* WZrO₄ [No. 141]: r²SCAN+U volume of the unit cell 253.9 Å³, number of atoms in the cell 24
* Al₂BiVO₆ [No. 146]: PBE volume of the unit cell (hexagonal axes) 319.3 Å³, number of atoms in the cell 30